First-principles data

| formula | space group | system | functional | result |
|---|---|---|---|---|
| ScCo2 | Fd-3m | (100) surface, ending in half a plane of Sc over 2 Co | DFT-r2SCAN | displacement of surface scandium atoms away from the middle of the slab -0.11 Å |
| RuSi | C2/m, No. 12 | (2 0 -1)-oriented surface, top layer Si, then Ru | DFT-r2SCAN | displacement of surface silicon atoms away from the middle of the slab -0.21 Å |
| CaH2Mn2NaO12P3 | C2/c, No. 15 | (1 1 0)-oriented surface, top layer O, then NaMnO | r²SCAN+U | displacement of surface oxygen atoms away from the middle of the slab -0.23 Å |
| AuInO2 | R-3m, No. 166 | (01-12)-oriented surface, top layer O, then AuIn | DFT-r2SCAN | displacement of surface oxygen atoms away from the middle of the slab -0.04 Å |
| OTi6 | P-31c, No. 163 | (11-22)-oriented surface, top layer 3 Ti, then O | DFT-r2SCAN | displacement of surface titanium atoms away from the middle of the slab -0.09 Å |
| Al2Fe3Si3 | P-1, No. 2 | (0 1 0)-oriented surface, top layer Si, then Al | DFT-r2SCAN | displacement of surface silicon atoms away from the middle of the slab -0.16 Å |
| CuNbRh2 | P4/mmm, No. 123 | (0 0 1)-oriented surface, top layer half a layer of Rh, then NbCu | DFT-r2SCAN | displacement of surface rhodium atoms away from the middle of the slab -0.16 Å |
| CuO6V2 | P-1, No. 2 | (0 1 1)-oriented surface, top layer O, then V | DFT-r2SCAN | displacement of surface oxygen atoms away from the middle of the slab -0.17 Å |
| CuMg2Pd3 | P-3m1, No. 164 | (0001)-oriented surface, top layer half a layer of Pd, then Mg | DFT-r2SCAN | displacement of surface palladium atoms away from the middle of the slab -0.36 Å |
| Bi3O6Sc | R-3, No. 148 | (11-20)-oriented surface, top layer Bi, then O | DFT-r2SCAN | displacement of surface bismuth atoms away from the middle of the slab -0.19 Å |
| CaTiSiO5 | C2/c | (110) surface, ending in O over CaSiO | DFT-r2SCAN | displacement of surface oxygen atoms away from the middle of the slab -0.34 Å |
| BLaNRu | P4/nmm, No. 129 | (1 0 0)-oriented surface, top layer BLaNRu, then BLaNRu | DFT-r2SCAN | displacement of surface lanthanum atoms away from the middle of the slab -0.07 Å; displacement of surface ruthenium atoms away from the middle of the slab -0.01 Å; displacement of surface boron atoms away from the middle of the slab -0.14 Å; displacement of surface nitrogen atoms away from the middle of the slab -0.17 Å |
| Cu6La4MnS10 | P-1, No. 2 | (1 -1 3)-oriented surface, top layer half a layer of S, then half a layer of S and La | DFT-r2SCAN | displacement of surface sulfur atoms away from the middle of the slab -0.08 Å |
| Ge2Rh2Sr | I4/mmm, No. 139 | (1 0 3)-oriented surface, top layer Rh, then Ge | DFT-r2SCAN | displacement of surface rhodium atoms away from the middle of the slab -0.34 Å |
| PdSiZr | Pnma, No. 62 | (0 0 1)-oriented surface, top layer Pd, then Si | DFT-r2SCAN | displacement of surface palladium atoms away from the middle of the slab -0.21 Å |
| Ba3CaNb2O9 | P-3m1 | (10-10) surface, ending in half a plane of BaCaO over 2 O | DFT-r2SCAN | displacement of surface oxygen atoms away from the middle of the slab -0.40 Å; displacement of surface barium atoms away from the middle of the slab -0.25 Å; displacement of surface calcium atoms away from the middle of the slab -0.16 Å |